[AM05] zinc phosphide (Pn-3m, no. 224): unit cell volume = 177.5 Å³, number of formula units Z = 2
[PBEsol] Nb3CN2 (P-3m1, no. 164): unit cell volume = 128.0 Å³, number of atoms in the cell = 12, volume per atom = 10.66 Å³
[PBEsol] RbCsCl2 (P4/mmm, no. 123): unit cell volume = 127.1 Å³, number of atoms in the cell = 4
[r2SCAN] YLaB4C4 (P4/mbm, no. 127): unit cell volume (Z = 2) = 218.0 Å³